Simulation summary

Q: What does HISS give for rhombohedral GaAl4AsSb4 in R3m, rhombohedral (+3% isotropic strain within the (0001) plane)?
A: The calculated smallest direct gap is 0.441 eV, the energy relative to the unstrained cell is 20.51 meV/atom and the mean in-plane stress, positive in tension is 3.753 GPa.